First-principles data

Q: What does r²SCAN give for Cd2Tl2Te3 (P6_3/mmc)?
A: The cell volume (Z = 2) is 519.1 Å³ and the volume per atom is 37.08 Å³.

Task: estimate the GGA-PBEsol result for infinite-layer FeCaO2 (P4/mmm).
Answer: cell volume (Z = 1) 45.28 Å³

Q: What does r²SCAN+rVV10 give for body-centered cubic titanium?
A: The cell volume (2 atoms) is 34.12 Å³.

Task: estimate the AM05 result for NaCl-type strontium telluride.
Answer: cell volume (Z = 4) 293.3 Å³